Task: estimate the r2SCAN result for Ir6ZnGa5 (space group Immm).
Answer: volume 13.7 A^3/atom

Task: estimate the HSE06+SOC result for holes in Ba2Sb2O2Se3 (space group C2/m).
Answer: maximum PF/τ at 300 K with a Seebeck coefficient of at least 100 μV/K in magnitude 9.9 ×10¹⁰ W/(m K² s)